| Formula | Space group | Case | Method | Remark | Result |
|---|---|---|---|---|---|
| YInF₆ | Fm3̄m | Mg dopant on an In site (Mg_In) | r²SCAN with HSE06 band edges | further charges may be stable | ZPL energy for electron capture by the 0 charge state 5.13 eV; Franck–Condon shift for electron capture at charge 0 2.23 eV; average phonon energy for electron capture in charge state 0 40 meV; lower limit of the Huang-Rhys parameter for electron capture at q = 0 55.0; classical barrier for nonradiative electron capture in the 0 charge state 0.94 eV; emission peak energy for radiative electron capture in charge state 0 2.90 eV |
| IrSbAs | P2₁/c | S dopant on an As site (S_As) | r²SCAN with HSE06 band edges | further charges may be stable | 0–0 transition energy for hole capture starting from charge state -1 0.93 eV; Franck–Condon relaxation energy on hole trapping by the -1 charge state 0.26 eV; ⟨ħω⟩ (h⁺ capture, initial q = -1) 18 meV; lower-bound Huang-Rhys factor for capture of a hole by the defect with charge -1 14.8; classical barrier height Eb for nonradiative h⁺ capture at q = -1 0.43 eV; luminescence peak if a centre of charge -1 captures a hole radiatively 0.67 eV |
| BaDy₂PdO₅ | P4/mbm | Pd vacancy (V_Pd) | r²SCAN with HSE06 band edges | further charges may be stable | ZPL energy for electron capture by the -1 charge state 3.08 eV; Franck–Condon shift for electron capture at charge -1 1.03 eV; average phonon energy for electron capture in charge state -1 59 meV; lower limit of the Huang-Rhys parameter for electron capture at q = -1 17.5; classical barrier for nonradiative electron capture in the -1 charge state 1.02 eV; emission peak energy for radiative electron capture in charge state -1 2.05 eV |
| wurtz-stannite Li₂CdSnS₄ | - | Al dopant on a Sn site (Al_Sn) | r²SCAN with HSE06 band edges | - | ZPL energy for electron capture by the 0 charge state 2.08 eV; Franck–Condon shift for electron capture at charge 0 1.00 eV; average phonon energy for electron capture in charge state 0 31 meV; lower limit of the Huang-Rhys parameter for electron capture at q = 0 31.6; classical barrier for nonradiative electron capture in the 0 charge state 0.29 eV; emission peak energy for radiative electron capture in charge state 0 1.08 eV |
| PtP₂S₆ | C2 | F dopant on a S site (F_S), 4c lattice site at (0.24, -0.0, 0.76) in reduced coordinates | r²SCAN+rVV10 with HSE06 band edges | - | ZPL energy for electron capture by the +1 charge state 1.24 eV; Franck–Condon shift for electron capture at charge +1 0.17 eV; average phonon energy for electron capture in charge state +1 40 meV; lower limit of the Huang-Rhys parameter for electron capture at q = +1 4.2; classical barrier for nonradiative electron capture in the +1 charge state 1.71 eV; emission peak energy for radiative electron capture in charge state +1 1.07 eV |
| Mg₂GeS₄ | Pnma | S self-interstitial (Sᵢ) | r²SCAN with HSE06 band edges | - | ZPL energy for electron capture by the +1 charge state 2.70 eV; Franck–Condon shift for electron capture at charge +1 0.59 eV; average phonon energy for electron capture in charge state +1 33 meV; lower limit of the Huang-Rhys parameter for electron capture at q = +1 17.8; classical barrier for nonradiative electron capture in the +1 charge state 1.87 eV; emission peak energy for radiative electron capture in charge state +1 2.10 eV |
| Li₄InAsO₆ | C2 | H interstitial (Hᵢ) | r²SCAN with HSE06 band edges | - | 0–0 transition energy for hole capture starting from charge state -1 3.35 eV; Franck–Condon relaxation energy on hole trapping by the -1 charge state 1.39 eV; ⟨ħω⟩ (h⁺ capture, initial q = -1) 65 meV; lower-bound Huang-Rhys factor for capture of a hole by the defect with charge -1 21.4; classical barrier height Eb for nonradiative h⁺ capture at q = -1 0.69 eV; luminescence peak if a centre of charge -1 captures a hole radiatively 1.96 eV |
| hexagonal gallium(III) phosphide | - | O dopant on a P site (O_P) | r²SCAN with HSE06 band edges | - | 0–0 transition energy for hole capture starting from charge state 0 1.16 eV; Franck–Condon relaxation energy on hole trapping by the 0 charge state 0.12 eV; luminescence peak if a centre of charge 0 captures a hole radiatively 1.04 eV; spectral width of the emission at room temperature (h⁺ capture, initial q = 0) 0.18 eV |
| ordered GaAs₀.₈₇₅P₀.₁₂₅ | F4̄3m | O dopant on an As site (O_As), crystallographic site 4a located at 0, 0, 0 | r²SCAN with HSE06 band edges | further charges may be stable | 0–0 transition energy for hole capture starting from charge state 0 0.82 eV; Franck–Condon relaxation energy on hole trapping by the 0 charge state 0.09 eV; luminescence peak if a centre of charge 0 captures a hole radiatively 0.73 eV; spectral width of the emission at room temperature (h⁺ capture, initial q = 0) 0.16 eV |
| InGa₂Te₃ | C2/m | I dopant on a Te site (I_Te), Wyckoff position 4i (0.47, 0, 0.68) | r²SCAN+rVV10 with HSE06 band edges | - | 0–0 transition energy for hole capture starting from charge state -1 0.84 eV; Franck–Condon relaxation energy on hole trapping by the -1 charge state 0.29 eV; ⟨ħω⟩ (h⁺ capture, initial q = -1) 13 meV; lower-bound Huang-Rhys factor for capture of a hole by the defect with charge -1 22.3; classical barrier height Eb for nonradiative h⁺ capture at q = -1 0.26 eV; luminescence peak if a centre of charge -1 captures a hole radiatively 0.55 eV |
| Bi₂AsS₂ | C2/m | Bi vacancy (V_Bi), Wyckoff position 4i (0.27, 0, 0.83) | r²SCAN+rVV10 with HSE06 band edges | further charges may be stable | 0–0 transition energy for hole capture starting from charge state 0 0.43 eV; Franck–Condon relaxation energy on hole trapping by the 0 charge state 0.57 eV; ⟨ħω⟩ (h⁺ capture, initial q = 0) 8 meV; lower-bound Huang-Rhys factor for capture of a hole by the defect with charge 0 70.6; classical barrier height Eb for nonradiative h⁺ capture at q = 0 0.01 eV |
| BaMg3TiN4 | Cm | Al on Ti's site | r²SCAN with HSE06 band edges | further charges may be stable | ZPL energy for electron capture by the 0 charge state 2.87 eV; Franck–Condon shift for electron capture at charge 0 0.44 eV; average phonon energy for electron capture in charge state 0 56 meV; lower limit of the Huang-Rhys parameter for electron capture at q = 0 7.9; classical barrier for nonradiative electron capture in the 0 charge state 3.31 eV; emission peak energy for radiative electron capture in charge state 0 2.42 eV |
| potassium calcium trifluoride | Pnma | Nd dopant on a Ca site (Nd_Ca) | r²SCAN with HSE06 band edges | - | 0–0 transition energy for hole capture starting from charge state 0 8.05 eV; Franck–Condon relaxation energy on hole trapping by the 0 charge state 2.00 eV; ⟨ħω⟩ (h⁺ capture, initial q = 0) 30 meV; lower-bound Huang-Rhys factor for capture of a hole by the defect with charge 0 67.2; classical barrier height Eb for nonradiative h⁺ capture at q = 0 4.58 eV; luminescence peak if a centre of charge 0 captures a hole radiatively 6.05 eV |
| smithsonite (zinc(II) carbonate) | - | O self-interstitial (Oᵢ) | r²SCAN with HSE06 band edges | - | ZPL energy for electron capture by the -1 charge state 2.99 eV; Franck–Condon shift for electron capture at charge -1 2.20 eV; average phonon energy for electron capture in charge state -1 90 meV; classical barrier for nonradiative electron capture in the -1 charge state 0.07 eV |
| calcium difluoride | Fm3̄m | O dopant on a F site (O_F) | DD-RSH-CAM | - | 0–0 transition energy for hole capture starting from charge state -1 7.52 eV; Franck–Condon relaxation energy on hole trapping by the -1 charge state 2.03 eV; ⟨ħω⟩ (h⁺ capture, initial q = -1) 45 meV; lower-bound Huang-Rhys factor for capture of a hole by the defect with charge -1 45.2; classical barrier height Eb for nonradiative h⁺ capture at q = -1 3.71 eV; luminescence peak if a centre of charge -1 captures a hole radiatively 5.49 eV |
| sodium monosilicide | C2/c | N dopant on a Si site (N_Si), site (0.06, 0.2, 0.69), multiplicity 8, Wyckoff letter f | r²SCAN with HSE06 band edges | - | 0–0 transition energy for hole capture starting from charge state -1 1.05 eV; Franck–Condon relaxation energy on hole trapping by the -1 charge state 0.32 eV; ⟨ħω⟩ (h⁺ capture, initial q = -1) 30 meV; classical barrier height Eb for nonradiative h⁺ capture at q = -1 0.43 eV; luminescence peak if a centre of charge -1 captures a hole radiatively 0.73 eV; spectral width of the emission at room temperature (h⁺ capture, initial q = -1) 0.32 eV |